DFT results

r2SCAN+rVV10 run on a-Si0.1Te0.9 (remark: a learned potential made the glass) finished: density d = 5.34 g/cc
r²SCAN run on Al2AuFe [P4/mmm, No. 123] finished: R(450 nm) = 49 %, R(550 nm) = 48 %, R(633 nm) = 56 %, R(650 nm) = 55 %
r²SCAN run on Al6MnPb2 [P-62m, No. 189] finished: mean atomic volume = 20 Å^3/atom
r²SCAN run on SrGe [P21/m] finished: near-Fermi-level density of states (DOS, window half-width ≈ 0.4 eV) = 0.361 states/eV per atom
HSE06 run on AuBiPb [P3m1, No. 156], +2% biaxial (0001) strain at constant perpendicular cell length finished: near-Fermi-level density of states (DOS, window half-width ≈ 0.2 eV) = 0.329 states/eV per atom, ⟨vF⟩ = 8.964 10⁵ m/s
r2SCAN+rVV10 run on K2PbS2 [P2_1/c, No. 14] finished: b-axis hole effective mass = 1.8 m_e, hole effective mass at 2° from the c axis = 1.9 m_e, m* of holes at 2° from the normal to (100) = 6.9 m_e
r²SCAN run on Ta3W2Mo [Cmmm] finished: stiffness coefficient c11 = 347 GPa, stiffness coefficient c12 = 215 GPa, stiffness coefficient c13 = 187 GPa, stiffness coefficient c22 = 345 GPa, stiffness coefficient c23 = 188 GPa, stiffness coefficient c33 = 387 GPa
r²SCAN run on In2MgPd9 [P4/mmm, No. 123] finished: mean interband ε″ (800–2500 nm) = 34
r2SCAN+rVV10 run on Ag2CdSe2SnTe2 [Fmm2, No. 42] (remark: without LO-TO splitting) finished: top zone-centre optical mode = 210 cm⁻¹
HSE06 run on orthorhombic strontium zirconium trioxide [Pnma, No. 62], oxygen 1s core state finished: binding energy with respect to the top of the valence band = 526.00 eV
HSE06 with spin–orbit coupling run on Ba2Ca2OP2 [I4/mmm, No. 139], free carriers (electrons) finished: Seebeck coefficient (1e+18 cm⁻³ doping, 900 K) = -511 μV/K, Seebeck coefficient (1e+19 cm⁻³ doping, 900 K) = -318 μV/K, Seebeck coefficient (1e+20 cm⁻³ doping, 900 K) = -144 μV/K
r2SCAN with spin–orbit coupling run on AgAsPtS2 [Cmc2_1, No. 36], free carriers (electrons) (remark: The undoped crystal's own electrons and holes change the coefficient by 10 μV/K or more up to 10¹⁸ per cm³ at 300 K, up to 10¹⁹ at 600 K and up to 10²⁰ at 900 K, and the second set's often at heavier doping and lower temperature too. Those values hang on the gap, and on giving electrons and holes the same relaxation time. r2SCAN usually makes a gap too narrow. HSE06 gives these bands a gap of 0.69 eV) finished: highest power factor normalised by the relaxation time at 300 K = 13 ×10¹⁰ W/(m K² s), highest power factor normalised by the relaxation time at 600 K = 38 ×10¹⁰ W/(m K² s), highest power factor normalised by the relaxation time at 900 K = 61 ×10¹⁰ W/(m K² s)
HSE06 run on YTi0.5Cr0.5O3 [Pnma, No. 62], disordered solid solution finished: calculated energy gap = 2.1 eV
r²SCAN run on AlCu7 (111) [Fm-3m, No. 225], Cu3Al-terminated, with 4 Cu beneath and, on the other side, terminated by 4 Cu, with Cu3Al beneath finished: γ_avg = 1.54 J/m², average isotropic surface stress (positive = tensile) = 2.1 N/m
HSE06 run on FO3SbSe [P2_1/m, No. 11] finished: calculated energy gap = 4.8 eV
r2SCAN+rVV10 run on AgInSSe [Cc, No. 9] finished: shortest In–S bond length = 2.48 angstrom, shortest Ag–S bond length = 2.50 angstrom, shortest In–Se bond length = 2.58 angstrom